First-principles data

1. Ca5ZnO6 in C2/m, F replacing O, 8j site at (0.24, 0.34, 0.75), most favorable growth conditions for the defect: r2SCAN with HSE06 band edges energy of formation for net charge +1 with the electron chemical potential at the VBM -2.62 eV, energy of formation for net charge -1 with the electron chemical potential at the VBM 6.56 eV
2. orthorhombic CaGe2O5, F replacing O, Wyckoff position 4f (0, 0.5, 0.29), growth conditions most favorable for the defect: r2SCAN with HSE06 band edges (remark: further charges may be stable) energy of formation for net charge +1 with the electron chemical potential at the VBM -2.53 eV, energy of formation for net charge -1 with the electron chemical potential at the VBM 7.24 eV
3. Sr3Al3Ge2SbO14 in P321, Li replacing Sr, in the growth limit that most favours this defect: r2SCAN with HSE06 band edges (remark: further charges may be stable) energy of formation for net charge 0 with the electron chemical potential at the VBM 2.28 eV, energy of formation for net charge -1 with the electron chemical potential at the VBM 3.99 eV
4. Y3IrO6 in R-3, N replacing O, 18f (0.03, 0.2, 0.89), growth conditions giving the lowest defect formation energy: r2SCAN with HSE06 band edges (remark: further charges may be stable) energy of formation for net charge 0 with the electron chemical potential at the VBM 3.57 eV, energy of formation for net charge -1 with the electron chemical potential at the VBM 4.51 eV